Calculated properties

Calculations on $\mathrm{F_{O}}$ in monoclinic Ga$_4$SiO$_8$ (space group C2/m) (crystallographic site 4i, (x, y, z) = (0.15, 0, 0.21)) with r²SCAN with HSE06 band edges yield a (+/0) level relative to the valence band maximum of 4.55 eV and a (+/0) level's depth below the conduction band minimum of 0.04 eV.